Task: estimate the PBEsol+DMFT at 600 K with a fixed double counting result for intermetallic Ca₄Lu₂Mn₃Al₉ (No. 5) (double counting: fixed, bands: pbesol, kelvin: 600).
Answer: share of the density of states projected onto magnetic ions at the poorer gap edge in dynamical mean-field theory (0 if there is no gap or a wide band sets it) 0.00 % and average long-lived magnetic moment of the Mn atoms from DMFT 3.50 μ_B

Q: What does r²SCAN+DMFT at 600 K with a fixed double counting give for intermetallic Fe₆Cu₂Al (No. 148) (double counting: fixed, bands: r2scan, kelvin: 600)?
A: The share of the density of states projected onto magnetic ions at the poorer gap edge in dynamical mean-field theory (0 if there is no gap or a wide band sets it) is 0.00 % and the average long-lived magnetic moment of the Fe atoms from DMFT is 1.75 μ_B.